With PBEsol, we obtain for Ir2Pd2CoNi3Si4 (Fmm2) a cell volume V of 586.9 Å³ and a number of formula units Z of 4.